Simulation summary

At the r2SCAN level, EuNb2O6 in Pnma shows a magnetic moment of 0.00 μB per atom. According to r2SCAN, Sc8C4N in R-3m has a magnetic moment of 0.08 μB per atom.